First-principles data

1. Ca1 Nb2 O4 (space group Pmc2_1): DFT-r2SCAN conventional cell volume (14 atoms) 176.4 Å³, volume per atom 12.60 Å³
2. Co2 Sn3 (space group R-3c): DFT-PBEsol unit cell volume (hexagonal axes, 30 atoms) 561.5 Å³
3. Ge1 I5 Li1 Rb2 (space group Cmc2_1): r2SCAN+rVV10 cell volume 1395 Å³, number of atoms in the cell 36, volume per atom 38.74 Å³
4. CaAl2Ge2O8 (space group P-3): DFT-r2SCAN volume of the unit cell 177.8 Å³, number of atoms in the cell 13, volume per atom 13.68 Å³
5. SnSiGe2 (space group P31m): PET-OMat-S (machine-learned potential) cell volume V (12 atoms) 311.4 Å³
6. Al1 Co2 Ta1 (space group Fm-3m): OFR2 unit cell volume 204.5 Å³, number of atoms in the cell 16
7. KMo2SbO8 (space group P-1): DFT-r2SCAN cell volume V (24 atoms) 372.2 Å³
8. Ti3Pd (space group Pm-3n): DFT-PBEsol conventional cell volume 124.7 Å³, number of formula units Z 2, volume per atom 15.58 Å³